| Compound | Space group | Method | Result |
|---|---|---|---|
| Fe2OCl4 | Amm2 | r²SCAN+U | enthalpy of formation -1.09 eV per atom |
| Zn4SeTe3 | P-4m2 | DFT (PBEsol) | bulk modulus 54 GPa |
| K₃(BH₄)Cl₂ | I-4m2 | the Bethe-Salpeter equation (on r²SCAN's bands) | BSE binding energy of the lowest singlet exciton 1.447 eV; splitting between the lowest singlet and the lowest bright exciton 0.000 meV; total oscillator strength density of the lowest-lying bright exciton 5.43 per nm³; lowest bright exciton oscillator strength for optimally polarised light 8.1 per nm³; singlet–triplet energy gap ΔEST 202.8 meV |
| PbCl2·2H2O | P1 | r²SCAN+rVV10 | density 3.75 g/cm³; energy above the lowest-energy combination of other phases 23 meV per atom; energy of cohesion 3.48 eV per atom |